DFT results

GaFeMnCr (space group I-4m2, No. 119)
functional: DFT (r2SCAN)
Cr 3d orbital occupancy per atom: 5.0
centroid of the occupied Cr 3d PDOS (EF = 0): -2.47 eV
Mn 3d orbital occupancy per atom: 5.7
centroid of the occupied Mn 3d PDOS (EF = 0): -2.90 eV
Fe 3d orbital occupancy per atom: 6.8
centroid of the occupied Fe 3d PDOS (EF = 0): -2.75 eV

ZrHfSi2 (space group Pmc2_1, No. 26)
functional: DFT (r2SCAN)
Hf 5d orbital occupancy per atom: 3.3
centroid of the occupied Hf 5d PDOS (EF = 0): -2.62 eV
Zr 4d orbital occupancy per atom: 3.3
centroid of the occupied Zr 4d PDOS (EF = 0): -2.50 eV
Si 3p orbital occupancy per atom: 2.9
centroid of the occupied Si 3p PDOS (EF = 0): -3.95 eV

BiPd2 (space group Cmc2_1, No. 36)
functional: DFT (r2SCAN)
Pd 4d orbital occupancy per atom: 9.4
centroid of the occupied Pd 4d PDOS (EF = 0): -2.79 eV
Bi 6s orbital occupancy per atom: 1.7
centroid of the occupied Bi 6s PDOS (EF = 0): -11.42 eV
Bi 6p orbital occupancy per atom: 3.1
centroid of the occupied Bi 6p PDOS (EF = 0): -3.92 eV

PtHf2 (space group Fd-3m, No. 227)
functional: DFT (r2SCAN)
Hf 5d orbital occupancy per atom: 3.0
occupied Hf 5d band center relative to the valence band maximum: -2.50 eV
Pt 5d orbital occupancy per atom: 8.7
occupied Pt 5d band center relative to the valence band maximum: -4.42 eV

YScGa6 (space group P-6m2)
functional: DFT (r2SCAN)
Y 4d orbital occupancy per atom: 2.4
centroid of the occupied Y 4d PDOS (EF = 0): -2.66 eV
Sc 3d orbital occupancy per atom: 1.9
centroid of the occupied Sc 3d PDOS (EF = 0): -2.02 eV
Ga 4s orbital occupancy per atom: 1.1
centroid of the occupied Ga 4s PDOS (EF = 0): -6.25 eV

Ag2ZnGa (space group P4/mmm)
functional: DFT (r2SCAN)
Ga 4p orbital occupancy per atom: 2.6
centroid of the occupied Ga 4p PDOS (EF = 0): -3.82 eV

Ca2Ni4Sn3Ge (space group P-4m2)
functional: DFT (r2SCAN)
Ge 4s orbital occupancy per atom: 1.6
centroid of the occupied Ge 4s PDOS (EF = 0): -8.71 eV
Ge 4p orbital occupancy per atom: 3.2
centroid of the occupied Ge 4p PDOS (EF = 0): -3.23 eV

Cu3Sr5 (space group I4/mcm, No. 140)
functional: DFT (r2SCAN)
Cu 3d orbital occupancy per atom: 9.9
centroid of the occupied Cu 3d PDOS (EF = 0): -2.76 eV

Mo4BiCs5O16 (space group C2/c, No. 15)
functional: DFT (r2SCAN)
Cs 5p orbital occupancy per atom: 5.9
occupied Cs 5p band center relative to the valence band maximum: -6.04 eV
Bi 6s orbital occupancy per atom: 1.8
occupied Bi 6s band center relative to the valence band maximum: -7.71 eV
Bi 6p orbital occupancy per atom: 1.2
occupied Bi 6p band center relative to the valence band maximum: -3.56 eV

C7H11NO3S (space group Cc)
functional: r2SCAN+rVV10
C 2p orbital occupancy per atom: 2.9
occupied C 2p band center relative to the valence band maximum: -4.83 eV
H 1s orbital occupancy per atom: 0.7
occupied H 1s band center relative to the valence band maximum: -4.91 eV
O 2p orbital occupancy per atom: 4.7
occupied O 2p band center relative to the valence band maximum: -3.35 eV

RhFe3Mo6N2 (space group P2_1, No. 4)
functional: DFT (r2SCAN)
N 2p orbital occupancy per atom: 4.0
centroid of the occupied N 2p PDOS (EF = 0): -6.46 eV

CuSbBO5 (space group C2/c, No. 15)
functional: r2SCAN+U
Cu 3d orbital occupancy per atom: 9.2
occupied Cu 3d band center relative to the valence band maximum: -3.01 eV
Sb 5s orbital occupancy per atom: 0.7
occupied Sb 5s band center relative to the valence band maximum: -8.79 eV
Sb 5p orbital occupancy per atom: 1.1
occupied Sb 5p band center relative to the valence band maximum: -5.46 eV

InRhTb4 (space group F-43m, No. 216)
functional: DFT (r2SCAN)
In 5p orbital occupancy per atom: 2.4
centroid of the occupied In 5p PDOS (EF = 0): -2.14 eV

MgLaCa (space group P4/nmm, No. 129)
functional: DFT (r2SCAN)
La 5d orbital occupancy per atom: 2.6
centroid of the occupied La 5d PDOS (EF = 0): -1.00 eV
La 4f orbital occupancy per atom: 0.1
centroid of the occupied La 4f PDOS (EF = 0): -0.62 eV

Al5NiLa3 (space group P-62m, No. 189)
functional: DFT (r2SCAN)
La 5d orbital occupancy per atom: 2.4
centroid of the occupied La 5d PDOS (EF = 0): -1.88 eV
La 4f orbital occupancy per atom: 0.1
centroid of the occupied La 4f PDOS (EF = 0): -1.40 eV
Ni 3d orbital occupancy per atom: 8.8
centroid of the occupied Ni 3d PDOS (EF = 0): -1.84 eV

InNi4Zr (space group F-43m, No. 216)
functional: DFT (r2SCAN)
In 5p orbital occupancy per atom: 2.5
centroid of the occupied In 5p PDOS (EF = 0): -3.91 eV

AgRb2Cl2F2 (space group I4/mmm, No. 139)
functional: DFT (r2SCAN)
Rb 4p orbital occupancy per atom: 6.0
centroid of the occupied Rb 4p PDOS (EF = 0): -9.05 eV
Ag 4d orbital occupancy per atom: 9.4
centroid of the occupied Ag 4d PDOS (EF = 0): -2.94 eV
Cl 3p orbital occupancy per atom: 5.6
centroid of the occupied Cl 3p PDOS (EF = 0): -1.91 eV

PrPS (space group Pnma)
functional: DFT (r2SCAN)
Pr 5d orbital occupancy per atom: 1.9
P 3p orbital occupancy per atom: 3.5
S 3p orbital occupancy per atom: 4.7
occupied S 3p band center relative to the valence band maximum: -2.61 eV

BiRh2Hf2As (space group Pm, No. 6)
functional: DFT (r2SCAN)
Bi 6p orbital occupancy per atom: 3.5
occupied Bi 6p band center relative to the valence band maximum: -3.58 eV
As 4s orbital occupancy per atom: 1.6
occupied As 4s band center relative to the valence band maximum: -11.65 eV
As 4p orbital occupancy per atom: 3.7
occupied As 4p band center relative to the valence band maximum: -3.82 eV

C14H15ClN2O (space group P-1, No. 2)
functional: r2SCAN+rVV10
N 2p orbital occupancy per atom: 3.8
occupied N 2p band center relative to the valence band maximum: -6.21 eV
Cl 3p orbital occupancy per atom: 5.7
occupied Cl 3p band center relative to the valence band maximum: -1.21 eV

Zn5Ga12Al2 (space group C2/m)
functional: DFT (r2SCAN)
Zn 3d orbital occupancy per atom: 9.9
centroid of the occupied Zn 3d PDOS (EF = 0): -7.82 eV
Ga 4s orbital occupancy per atom: 1.3
centroid of the occupied Ga 4s PDOS (EF = 0): -6.01 eV
Ga 4p orbital occupancy per atom: 2.2
centroid of the occupied Ga 4p PDOS (EF = 0): -3.71 eV

Ac3LaS6 (space group R-3, No. 148)
functional: r2SCAN+rVV10
S 3p orbital occupancy per atom: 4.7
occupied S 3p band center relative to the valence band maximum: -1.17 eV

monoclinic AlGaO3
functional: DFT (r2SCAN)
Ga 4s orbital occupancy per atom: 0.5
occupied Ga 4s band center relative to the valence band maximum: -5.91 eV
Ga 4p orbital occupancy per atom: 0.8
occupied Ga 4p band center relative to the valence band maximum: -3.74 eV
Al 3p orbital occupancy per atom: 0.7
occupied Al 3p band center relative to the valence band maximum: -3.78 eV

InPd12Y4 (space group Im-3m, No. 229)
functional: DFT (r2SCAN)
Y 4d orbital occupancy per atom: 1.8
centroid of the occupied Y 4d PDOS (EF = 0): -3.05 eV
Pd 4d orbital occupancy per atom: 9.3
centroid of the occupied Pd 4d PDOS (EF = 0): -3.16 eV
In 5s orbital occupancy per atom: 1.1
centroid of the occupied In 5s PDOS (EF = 0): -6.64 eV